Task: estimate the r2SCAN result for rocksalt ZrP.
Answer: 300 K resistivity of 8-nm-wide square nanowires calculated with the r²SCAN functional 33.2 μΩ cm